SiO2 (space group P1) / r2SCAN shifted to the HSE06 gap / onset of direct absorption at 1 per μm 9.14 eV / calculated onset above band gap 1.59 eV / onset of direct absorption at 10 per μm 9.55 eV / direct absorption at 589 nm 0.00 per μm / efficiency of an ideal solar cell 0.5 μm thick by direct absorption 0.0 %